Computed values

TiTaMo4 (space group P4/mmm) | revTPSS | unit cell volume: 94.62 Å³ | number of atoms in the cell: 6
Lu2ZrO5 (space group P-1) | r²SCAN | unit cell volume (Z = 4): 419.2 Å³
Fe4 Ni5 Pt3 (space group P-1, No. 2) | r²SCAN | unit cell volume (12 atoms): 148.8 Å³ | volume per atom: 12.40 Å³
MoNb5Co4Ni2 (space group Imm2) | GGA-PBEsol | unit cell volume: 328.0 Å³ | number of atoms in the cell: 24